DFT results

ordered Mg0.5Cd0.5GeP2 (I-4) by r²SCAN, harmonic → r2SCAN ratio of the top to the bottom of the first phonon gap (1 if gapless) 1.1, zero-point energy (r2SCAN) 44.3 meV/atom, harmonic vibrational entropy at 298 K from r2SCAN 109.6 J/(mol K)
half-Heusler YPtSb by DFT-r2SCAN → average linear thermal expansion coefficient at room temperature 9.811 ppm/K, macroscopic Grüneisen parameter at room temperature 1.891, molar heat capacity at constant pressure and 300 K 73.38 J/(mol K), standard entropy at 298.15 K 116.91 J/(mol K)
HfMn2AsP (Pmmn), 2 + 2 superlattice by PBEsol+DMFT → γel 12.825 mJ/(mol K²)
TiTa2Nb (Fm-3m) by DFT-r2SCAN → E_hull 61 meV/atom, crystal binding energy relative to isolated atoms 6.70 eV atom⁻¹, D(EF) 1.40 per eV per atom, Sommerfeld constant without mass enhancement 13.20 mJ/(mol K²), density 11.69 g/cm^3, DFT+SOC formation energy 0.048 eV atom⁻¹
CaMg2WN4 (Pmn2_1) by DFT-r2SCAN → lattice vibrational entropy at 50 K 8.0 J/(mol K), lattice vibrational entropy at 100 K 31.2 J/(mol K), lattice vibrational entropy at 200 K 88.0 J/(mol K), lattice vibrational entropy at 298 K 139.2 J/(mol K), lattice vibrational entropy at 600 K 255.2 J/(mol K), lattice vibrational entropy at 1000 K 351.2 J/(mol K)
TbCl2F (C2/c) by DFT-r2SCAN → lattice vibrational entropy at 50 K 12.8 J/(mol K), lattice vibrational entropy at 100 K 42.8 J/(mol K), lattice vibrational entropy at 200 K 93.6 J/(mol K), lattice vibrational entropy at 298 K 128.8 J/(mol K), lattice vibrational entropy at 600 K 195.6 J/(mol K), lattice vibrational entropy at 1000 K 245.6 J/(mol K)
RuCoNiAl (I-4m2), (100) slab, 3.6 Å film by PBEsol+DMFT → γel 40.60 mJ/(mol K²)
ordered Sr0.5Ca1.5Ga (Pmc2_1) by DFT-r2SCAN → E_hull 33 meV/atom, crystal binding energy relative to isolated atoms 2.65 eV atom⁻¹, D(EF) 0.77 per eV per atom, Sommerfeld constant without mass enhancement 5.46 mJ/(mol K²), density 3.11 g/cm^3
WO2 (P4_2/mnm) by r²SCAN+U → D(EF) 0.05 per eV per atom, Sommerfeld constant without mass enhancement 0.36 mJ/(mol K²), density 10.23 g/cm^3, total DOS at the Fermi energy calculated with SOC 0.05 per eV per atom [experiment: WO2 (MoO2 type, monoclinic, P21/c): density 10.82 g/cm³ (X-ray)]
ordered CaHf0.5Ti0.5Sb2 (P2/m) by PBEsol+DMFT → γel 2.772 mJ/(mol K²)
AgZn with 5 of 10 Zn atoms replaced by Al by DFT-r2SCAN → volume change relative to the constituent elements -3.03 %, formation enthalpy ΔHf -0.0155 eV/atom, energy relative to competing phases 0.011 eV/atom
Sc2TiAs3 (I4/mmm) by DFT-r2SCAN → E_hull 56 meV/atom, crystal binding energy relative to isolated atoms 4.92 eV atom⁻¹, D(EF) 0.38 per eV per atom, Sommerfeld constant without mass enhancement 5.34 mJ/(mol K²), density 5.19 g/cm^3